First-principles data

We ran r²SCAN on NaNi3SnS2 (R-3m) and found that its computed band gap is 0.00 eV.

We ran r²SCAN on Ti₃O₄(OH)₄ (C2, no. 5) and found that its static dielectric constant ε0 is 77.8.